r²SCAN+U run on ZnNiGe2O6 in C2/c finished: total spin moment per formula unit = 0.00 μB
PBEsol run on Pu2O2Se in P-3m1 finished: magnetic moment = 10.0 μB per formula unit
r²SCAN+rVV10 run on La3Re2O9 in P-1 finished: magnetic moment = 0.00 μB/formula unit
PBEsol run on Fe6BeGa in P4/mmm finished: total magnetization per formula unit = 11.8 μ_B
PBE run on Fe4Co3 in R3 (remark: another spin order may be lower) finished: magnetic moment per formula unit = 15.04 μB
HSE06 run on PuZnGa in Imma (remark: another spin order may be lower) finished: total magnetic moment = 5.52 μB per formula unit
r²SCAN+rVV10 run on CuBeS2 in P-4m2 finished: total magnetic moment per formula unit = 0.00 μB
HSE06 run on SmCo2B2 in I4/mmm (remark: other calculations of this phase find no net moment) finished: net moment = 5.27 μB/formula unit
r2SCAN run on CuZnSc2GaO6 in P21/m finished: magnetic moment = 0.00 μB per formula unit
r2SCAN run on LaGd3S6 in P21/m finished: total magnetic moment = 0.00 μB/formula unit
r2SCAN run on Rb5Au2I in I4/mcm finished: total spin moment = 0.97 μB per formula unit
r2SCAN run on Ce2B3C5 in Amm2 finished: net magnetic moment = 0.00 μB/formula unit
r2SCAN run on K2Nb4O11 in P1 finished: net magnetic moment = 0.00 μB/formula unit
r2SCAN run on TiMnPb in P63/mmc (remark: doubtful; another spin order may be lower) finished: total magnetic moment = 2.04 μB/formula unit
r2SCAN run on Y3Cu6Sn5 in Immm finished: net moment = 0.00 μB/formula unit
LDA (VWN) run on EuAuGe in P-6m2 (remark: other calculations of this phase find no net moment) finished: total magnetization per formula unit = 6.82 μ_B